Computed values

## hexagonal Hf2Co3Si in P63/mmc, hexagonal
DFT (r2SCAN) results
CIELAB lightness L*: 79
a*: 3
b* coordinate in CIELAB colour space: 2
CIELAB chroma C*: 3

## orthorhombic HfCoNiCu in Pmmm, orthorhombic
DFT (r2SCAN) results
CIELAB lightness L*: 83
a*: 1
b* coordinate in CIELAB colour space: 3
CIELAB chroma C*: 3

## CuNb2Te4 in Pm
DFT (r2SCAN) results
CIELAB lightness L*: 67
a*: -1
b* coordinate in CIELAB colour space: -4
CIELAB chroma C*: 4

## rhombohedral Sc4Ru3Ga in R-3m, rhombohedral
DFT (r2SCAN) results
CIELAB lightness L*: 72
a*: 3
b* coordinate in CIELAB colour space: 3
CIELAB chroma C*: 4

## hexagonal Sr3Al4Ge2 in P-62m, hexagonal
DFT (r2SCAN) results
CIELAB lightness L*: 81
a*: -2
b* coordinate in CIELAB colour space: 2
CIELAB chroma C*: 2

## trigonal HfNiAuAl in P-3m1, trigonal
DFT (r2SCAN) results
CIELAB lightness L*: 72
a*: 1
b* coordinate in CIELAB colour space: 0.00
CIELAB chroma C*: 1

## hexagonal Sr5Ga2Al3Sn in P-6m2, hexagonal
DFT (r2SCAN) results
CIELAB lightness L*: 77
a*: -1
b* coordinate in CIELAB colour space: 2
CIELAB chroma C*: 2

## tetragonal Ca2Zn4Ga3Si in P-4m2, tetragonal
DFT (r2SCAN) results
CIELAB lightness L*: 79
a*: 0.00
b* coordinate in CIELAB colour space: 0.00
CIELAB chroma C*: 0.00